Computed values

We ran PBEsol+DMFT on orthorhombic Ga2Cu3Ni3 (Pmmm) and found that its electronic heat capacity coefficient γ is 7.720 mJ/(mol K²).

When Hf2TiAl (P4/mmm) is calculated with PBEsol+DMFT, the electronic heat capacity coefficient γ is 9.264 mJ/(mol K²).

We ran PBEsol+DMFT on In3TiSn2O6 (C2/c) and found that its electronic heat capacity coefficient γ is 14.77 mJ/(mol K²).

We ran PBEsol+DMFT on hexagonal Ni7Hf (P-6m2) (+2.4% shear, axes [1-100] and [0001]) and found that its electronic heat capacity coefficient γ is 60.784 mJ/(mol K²).

When orthorhombic Al2Ag2Co (Imm2) is calculated with PBEsol+DMFT, the electronic heat capacity coefficient γ is 6.450 mJ/(mol K²).

When tetragonal AlNb2Ti (P4_2/mmc) is calculated with PBEsol+DMFT, the electronic heat capacity coefficient γ is 14.496 mJ/(mol K²).

We ran PBEsol+DMFT on NiAg7 (Fm-3m) and found that its electronic heat capacity coefficient γ is 8.896 mJ/(mol K²).

We ran PBEsol+DMFT on tetragonal Co2BaSb2 (I4/mmm) and found that its electronic heat capacity coefficient γ is 30.675 mJ/(mol K²).

We ran PBEsol+DMFT on tetragonal AlTi2LaC (P4/mmm) and found that its electronic heat capacity coefficient γ is 18.105 mJ/(mol K²).

When NiIr2 (P-3m1) is calculated with PBEsol+DMFT, the electronic heat capacity coefficient γ is 10.455 mJ/(mol K²).

We ran PBEsol+DMFT on hexagonal Nb2Ta3N5 (P-6m2) and found that its electronic heat capacity coefficient γ is 0.75 mJ/(mol K²).

When Ta2Mo3N5 (P-6m2) is calculated with PBEsol+DMFT, the electronic heat capacity coefficient γ is 12.18 mJ/(mol K²).

When tetragonal Pd3Sr2Sb4 (P-4m2) is calculated with PBEsol+DMFT, the electronic heat capacity coefficient γ is 8.973 mJ/(mol K²).

We ran PBEsol+DMFT on Lu3TiO (Pm-3m) and found that its electronic heat capacity coefficient γ is 20.835 mJ/(mol K²).

We ran PBEsol+DMFT on tetragonal SnNiCa (P4/nmm) and found that its electronic heat capacity coefficient γ is 6.369 mJ/(mol K²).

We ran PBEsol+DMFT on hexagonal Ga3NiSc3Ge2 (P-62m) and found that its electronic heat capacity coefficient γ is 11.547 mJ/(mol K²).